Calculated properties

According to r2SCAN+rVV10 shifted to the HSE06 gap, NpCu₂Ba₂Se₅ (No. 12) has a calculated onset above band gap of 0.17 eV, an onset of direct absorption at 10 per μm of 1.86 eV, a direct absorption at 589 nm of 12 per μm and an efficiency of an ideal solar cell 0.5 μm thick by direct absorption of 28.4 %. According to r2SCAN shifted to the HSE06 gap, PuAc₂Ca₃N₆ (No. 12) has a calculated onset above band gap of 0.10 eV, an onset of direct absorption at 10 per μm of 1.85 eV, a direct absorption at 589 nm of 5.8 per μm and an efficiency of an ideal solar cell 0.5 μm thick by direct absorption of 24.6 %. According to r2SCAN shifted to the HSE06 gap, ZrRaN₂ (No. 129) has a calculated onset above band gap of 0.14 eV, an onset of direct absorption at 10 per μm of 3.28 eV, a direct absorption at 589 nm of 3.0 per μm and an efficiency of an ideal solar cell 0.5 μm thick by direct absorption of 19.8 %. According to r2SCAN shifted to the HSE06 gap with spin–orbit coupling, AgScTe2 (P-3m1) has a calculated onset above band gap of 0.91 eV, an onset of direct absorption at 10 per μm of 1.68 eV, a direct absorption at 589 nm of 31 per μm and an efficiency of an ideal solar cell 0.5 μm thick by direct absorption of 7.7 %. At the r2SCAN+rVV10 shifted to the HSE06 gap level, SnInRbCl₄ (No. 107) shows a calculated onset above band gap of 0.00 eV, a direct absorption at 589 nm of 9.2 per μm and an efficiency of an ideal solar cell 0.5 μm thick by direct absorption of 21.4 %. At the r2SCAN+rVV10 shifted to the HSE06 gap level, C₁₆H₁₂N₆O₆ (No. 14) shows a calculated onset above band gap of 0.07 eV, an onset of direct absorption at 10 per μm of 3.12 eV, a direct absorption at 589 nm of 0.00 per μm and an efficiency of an ideal solar cell 0.5 μm thick by direct absorption of 12.3 %. According to r2SCAN shifted to the HSE06 gap, Ag₂SiAs₂ (No. 122) has a calculated onset above band gap of 0.60 eV, an onset of direct absorption at 10 per μm of 2.24 eV, a direct absorption at 589 nm of 7.2 per μm and an efficiency of an ideal solar cell 0.5 μm thick by direct absorption of 12.4 %. At the r2SCAN shifted to the HSE06 gap with spin–orbit coupling level, BiYS₃ (No. 11) shows a calculated onset above band gap of 0.35 eV, an onset of direct absorption at 10 per μm of 2.58 eV, a direct absorption at 589 nm of 0.00 per μm and an efficiency of an ideal solar cell 0.5 μm thick by direct absorption of 15.2 %. According to r2SCAN shifted to the HSE06 gap with spin–orbit coupling, PbLu2S4 (Pnma) has a calculated onset above band gap of 0.42 eV, an onset of direct absorption at 10 per μm of 3.28 eV, a direct absorption at 589 nm of 0.00 per μm and an efficiency of an ideal solar cell 0.5 μm thick by direct absorption of 4.7 %. At the r2SCAN shifted to the HSE06 gap level, TlCuS₂O₈ (No. 147) shows a calculated onset above band gap of 0.09 eV, an onset of direct absorption at 10 per μm of 1.40 eV, a direct absorption at 589 nm of 37 per μm and an efficiency of an ideal solar cell 0.5 μm thick by direct absorption of 30.0 %. According to r2SCAN shifted to the HSE06 gap with spin–orbit coupling, Bi₂Ca₄O (No. 11) has a calculated onset above band gap of 0.00 eV, an onset of direct absorption at 10 per μm of 1.62 eV, a direct absorption at 589 nm of 23 per μm and an efficiency of an ideal solar cell 0.5 μm thick by direct absorption of 1.2 %. At the r2SCAN+rVV10 shifted to the HSE06 gap level, Hg₃BrF (No. 44) shows a calculated onset above band gap of 0.09 eV and an efficiency of an ideal solar cell 0.5 μm thick by direct absorption of 29.1 %. At the r2SCAN shifted to the HSE06 gap with spin–orbit coupling level, PbSr₂S₃ (No. 71) shows a calculated onset above band gap of 0.00 eV, an onset of direct absorption at 10 per μm of 2.45 eV, a direct absorption at 589 nm of 0.00 per μm and an efficiency of an ideal solar cell 0.5 μm thick by direct absorption of 15.8 %. According to r2SCAN shifted to the HSE06 gap, HgAgLiCl₄ (No. 74) has a calculated onset above band gap of 0.37 eV, an onset of direct absorption at 10 per μm of 3.45 eV, a direct absorption at 589 nm of 0.00 per μm and an efficiency of an ideal solar cell 0.5 μm thick by direct absorption of 7.0 %. At the r2SCAN+rVV10 shifted to the HSE06 gap level, NaLi2NpBr8 (P-1) shows a calculated onset above band gap of 0.10 eV, an onset of direct absorption at 10 per μm of 2.03 eV, a direct absorption at 589 nm of 14 per μm and an efficiency of an ideal solar cell 0.5 μm thick by direct absorption of 29.7 %. According to r2SCAN+U+rVV10 shifted to the HSE06 gap, Pa₆FeCl₁₅ (No. 139) has a calculated onset above band gap of 0.20 eV, an onset of direct absorption at 10 per μm of 1.33 eV, a direct absorption at 589 nm of 15 per μm and an efficiency of an ideal solar cell 0.5 μm thick by direct absorption of 25.3 %. According to r2SCAN shifted to the HSE06 gap, Nb₃O₇F (No. 65) has a calculated onset above band gap of 1.22 eV, an onset of direct absorption at 10 per μm of 3.49 eV, a direct absorption at 589 nm of 0.00 per μm and an efficiency of an ideal solar cell 0.5 μm thick by direct absorption of 1.1 %. At the r2SCAN+rVV10 shifted to the HSE06 gap level, CuYBaSe₃ (No. 11) shows a calculated onset above band gap of 0.84 eV, an onset of direct absorption at 10 per μm of 3.25 eV, a direct absorption at 589 nm of 0.41 per μm and an efficiency of an ideal solar cell 0.5 μm thick by direct absorption of 11.4 %. At the r2SCAN+rVV10 shifted to the HSE06 gap level, Tm₃CeK₃S₈ (No. 166) (remark: 4f levels left out) shows a calculated onset above band gap of 0.36 eV, an onset of direct absorption at 10 per μm of 3.16 eV, a direct absorption at 589 nm of 0.00 per μm and an efficiency of an ideal solar cell 0.5 μm thick by direct absorption of 6.5 %. According to r2SCAN shifted to the HSE06 gap, Li2PdH4 (I4/mmm) has a calculated onset above band gap of 0.99 eV, an onset of direct absorption at 10 per μm of 3.85 eV, a direct absorption at 589 nm of 0.00 per μm and an efficiency of an ideal solar cell 0.5 μm thick by direct absorption of 1.2 %. According to r2SCAN shifted to the HSE06 gap, PaSc₂Ag₂S₆ (No. 12) has a calculated onset above band gap of 0.06 eV, an onset of direct absorption at 10 per μm of 1.68 eV, a direct absorption at 589 nm of 3.1 per μm and an efficiency of an ideal solar cell 0.5 μm thick by direct absorption of 27.2 %. At the r2SCAN+rVV10 shifted to the HSE06 gap level, CsRbAgBi (Ama2) shows a calculated onset above band gap of 0.51 eV, an onset of direct absorption at 10 per μm of 2.13 eV, a direct absorption at 589 nm of 8.6 per μm and an efficiency of an ideal solar cell 0.5 μm thick by direct absorption of 18.9 %. According to r2SCAN+rVV10 shifted to the HSE06 gap, Sc₂Br₂Cl (No. 12) has a calculated onset above band gap of 0.16 eV, an onset of direct absorption at 10 per μm of 1.47 eV, a direct absorption at 589 nm of 25 per μm and an efficiency of an ideal solar cell 0.5 μm thick by direct absorption of 28.0 %. According to r2SCAN+rVV10 shifted to the HSE06 gap, Cs2PbO2 (P-1) has a calculated onset above band gap of 0.48 eV, an onset of direct absorption at 10 per μm of 3.74 eV, a direct absorption at 589 nm of 0.00 per μm and an efficiency of an ideal solar cell 0.5 μm thick by direct absorption of 3.0 %. At the r2SCAN+rVV10 shifted to the HSE06 gap level, BaSiTe3 (P-1) shows a calculated onset above band gap of 0.21 eV, an onset of direct absorption at 10 per μm of 2.20 eV, a direct absorption at 589 nm of 6.5 per μm and an efficiency of an ideal solar cell 0.5 μm thick by direct absorption of 25.2 %. According to r2SCAN+rVV10 shifted to the HSE06 gap, HfCu₂KBr₈ (No. 2) has a calculated onset above band gap of 0.02 eV, an onset of direct absorption at 10 per μm of 1.00 eV, a direct absorption at 589 nm of 2.2 per μm and an efficiency of an ideal solar cell 0.5 μm thick by direct absorption of 27.3 %. According to r2SCAN+U shifted to the HSE06 gap, MnZnBi₂O₆ (No. 99) has a calculated onset above band gap of 0.56 eV, an onset of direct absorption at 10 per μm of 3.07 eV, a direct absorption at 589 nm of 0.069 per μm and an efficiency of an ideal solar cell 0.5 μm thick by direct absorption of 12.5 %. According to r2SCAN+rVV10 shifted to the HSE06 gap, Tl₃K₆Cl₁₄ (No. 143) has a calculated onset above band gap of 0.06 eV, an onset of direct absorption at 10 per μm of 3.14 eV, a direct absorption at 589 nm of 0.00 per μm and an efficiency of an ideal solar cell 0.5 μm thick by direct absorption of 7.5 %. At the r2SCAN+rVV10 shifted to the HSE06 gap level, PdRuCl6 (C2/m) shows a calculated onset above band gap of 0.14 eV, an onset of direct absorption at 10 per μm of 2.47 eV, a direct absorption at 589 nm of 2.7 per μm and an efficiency of an ideal solar cell 0.5 μm thick by direct absorption of 20.2 %. At the r2SCAN+rVV10 shifted to the HSE06 gap level, Sm₃CeRb₃S₈ (No. 166) (remark: 4f levels left out) shows a calculated onset above band gap of 0.24 eV, an onset of direct absorption at 10 per μm of 3.11 eV, a direct absorption at 589 nm of 0.00 per μm and an efficiency of an ideal solar cell 0.5 μm thick by direct absorption of 7.7 %. At the r2SCAN+rVV10 shifted to the HSE06 gap level, CrBiS₃ (No. 11) shows a calculated onset above band gap of 0.09 eV, an onset of direct absorption at 10 per μm of 1.83 eV, a direct absorption at 589 nm of 12 per μm and an efficiency of an ideal solar cell 0.5 μm thick by direct absorption of 29.8 %. According to r2SCAN+rVV10 shifted to the HSE06 gap, NbCs₃Br₇ (No. 8) has a calculated onset above band gap of 0.05 eV, an onset of direct absorption at 10 per μm of 3.19 eV, a direct absorption at 589 nm of 0.00 per μm and an efficiency of an ideal solar cell 0.5 μm thick by direct absorption of 8.9 %.